First-principles data

At the r2SCAN+U level, SrV3O8 in C2/m, #12 shows a net moment per formula unit of 1.00 μB.
According to DFT (r2SCAN), Ta4WS8 in P6_3/mmc, #194 has a net moment per formula unit of 0.00 μB.
At the DFT (r2SCAN) level, BaTaCu2As3 in P2221 shows a net moment per formula unit of 0.00 μB.
At the SCAN level, rock-salt cerium monosulfide (remark: in its own antiferromagnetic order) shows a net moment per formula unit of 0.00 μB.
At the r2SCAN+rVV10 level, Ba2BiRhN2 in P4/mmm, #123 shows a net moment per formula unit of 0.00 μB.
At the r2SCAN+rVV10 level, Ba4HgCdP4 in Cm, #8 shows a net moment per formula unit of 0.00 μB.
At the r2SCAN+rVV10 level, Pb3O2(CO3) in P21/m shows a net moment per formula unit of 0.00 μB.
According to BEEF-vdW, PtNi in R-3m, #166 has a net moment per formula unit of 0.99 μB.
According to DFT-PBEsol, FeMn2CGa in P4/mmm has a net moment per formula unit of 3.65 μB.
At the DFT (r2SCAN) level, MgTiAu2 in Fm-3m shows a net moment per formula unit of 0.00 μB.
At the r2SCAN+rVV10 level, SnTaO4 in P2/c, #13 shows a net moment per formula unit of 0.00 μB.
At the DFT (r2SCAN) level, BiAsS3 in Pnma shows a net moment per formula unit of 0.00 μB.
At the DFT (r2SCAN) level, CeNiPdP2 in P4/nmm shows a net moment per formula unit of 0.00 μB.
According to DFT-PBEsol, chromium trichloride (CrCl3) in Pm-3m, #221 (remark: other calculations of this phase find no net moment) has a net moment per formula unit of 3.00 μB.
According to HSE06+D3, SnIr2O7 in C2/c, #15 (remark: the magnetic order is undecided) has a net moment per formula unit of 0.00 μB.
According to DFT (r2SCAN), Ba2SrSeO6 in Fm-3m, #225 has a net moment per formula unit of 0.00 μB.
According to DFT-PBE, Li5HS2 in P63/mmc has a net moment per formula unit of 0.00 μB.
At the DFT (r2SCAN) level, LiMg2Sn in I4/mmm shows a net moment per formula unit of 0.00 μB.
At the hybrid DFT (HSE06) level, BiScO4 in Cmmm shows a net moment per formula unit of 0.00 μB.
At the DFT (r2SCAN) level, BaZn2(PO4)2 in P2_1/c, #14 shows a net moment per formula unit of 0.00 μB.
At the DFT (r2SCAN) level, Ca2BN2F in Pnma, #62 shows a net moment per formula unit of 0.00 μB.
At the r2SCAN0 level, LaAlF6 in R-3m, #166 shows a net moment per formula unit of 0.00 μB.
According to DFT (r2SCAN), trinickel aluminide (Ni3Al) in Fm-3m, #225 has a net moment per formula unit of 0.00 μB.
According to DFT-PBE, CoPt in Pm-3m, #221 (remark: another spin order may be lower) has a net moment per formula unit of 2.26 μB.
At the r2SCAN+rVV10 level, Y2Sc3S6 in C2/m, #12 shows a net moment per formula unit of 0.00 μB.
According to r2SCAN+U, NaNiF3 in R3c has a net moment per formula unit of 0.00 μB.
At the optB86b-vdW level, Sn3Se2I2 in R-3m, #166 shows a net moment per formula unit of 0.00 μB.
According to DFT (r2SCAN), AgIO4 in I41/a has a net moment per formula unit of 0.00 μB.
According to r2SCAN+U, molybdenum trifluoride (MoF3) in R-3c, #167 has a net moment per formula unit of 0.00 μB.
At the hybrid DFT (HSE06) level, Na2MnN2 in P-3m1 shows a net moment per formula unit of 2.41 μB.
At the optB86b-vdW level, MgHf in P4/nmm shows a net moment per formula unit of 0.00 μB.
At the optPBE-vdW level, Mn4OsGa in C2/m (remark: doubtful; another spin order may be lower) shows a net moment per formula unit of 1.98 μB.